Computed values

Calculations on a Bi3PS3(001) slab (P21/m) (Bi termination above 2 S) with r2SCAN+rVV10 yield a Bi surface-atom displacement along the outward normal, referenced to the slab center of -0.14 angstrom.

With r2SCAN+rVV10, we obtain for a C12H8N2O6U(010) slab (Cc) (half a plane of O termination above H (out of C2OH), half a plane of C, H, C2O (out of C2OH), half a plane of O and C) an O surface-atom displacement along the outward normal, referenced to the slab center of -0.03 angstrom.

Calculations on a cerium niobate(010) slab (C2/c) (2 O termination above Ce) with r2SCAN+U yield an O surface-atom displacement along the outward normal, referenced to the slab center of -0.06 angstrom.

With r²SCAN, we obtain for a scandium(III) selenide(010) slab (C2/m) (ScSe2 termination above Sc2Se2) a Se surface-atom displacement along the outward normal, referenced to the slab center of 0.07 angstrom and a Sc surface-atom displacement along the outward normal, referenced to the slab center of -0.33 angstrom.

With r²SCAN, we obtain for a Zr5Ge3(10-10) slab (P63/mcm) (Ge termination above Zr) a Ge surface-atom displacement along the outward normal, referenced to the slab center of -0.01 angstrom.

Calculations on a ThCr2Si2-type Cu2BaS2(103) slab (Cu termination above S) with r²SCAN yield a Cu surface-atom displacement along the outward normal, referenced to the slab center of -0.47 angstrom.

Calculations on a Sc5YN6(111) slab (C2/m) (Sc2N2 termination above YScN2) with r²SCAN yield a N surface-atom displacement along the outward normal, referenced to the slab center of -0.11 angstrom and a Sc surface-atom displacement along the outward normal, referenced to the slab center of -0.17 angstrom.

Calculations on a hexagonal yttrium indium oxide(11-20) slab (P63cm) (O termination above 2 O, 3 In, 2 O, O and Y6O6) with r²SCAN yield an O surface-atom displacement along the outward normal, referenced to the slab center of -0.06 angstrom.

Calculations on the (111) surface of YbRh2 (Fd-3m) (ending in half a plane of Rh over Yb) with r²SCAN yield a Rh surface-atom displacement along the outward normal, referenced to the slab center of -0.09 angstrom.

Calculations on a SnPtTe(100) slab (P213) (SnTe termination above 2 Pt) with r²SCAN yield a Te surface-atom displacement along the outward normal, referenced to the slab center of -0.02 angstrom and a Sn surface-atom displacement along the outward normal, referenced to the slab center of -0.29 angstrom.

Calculations on a y-yttrium disilicate(103) slab (Si (out of SiO2) termination above half a plane of Y2O3, 2 O (out of SiO2) and SiO2) with r²SCAN yield a Si surface-atom displacement along the outward normal, referenced to the slab center of -0.37 angstrom.

With r2SCAN+rVV10, we obtain for the (001) surface of Ag2CuVTe4 (P-42m) (ending in half a plane of Cu over 2 Te) a Cu surface-atom displacement along the outward normal, referenced to the slab center of -0.39 angstrom.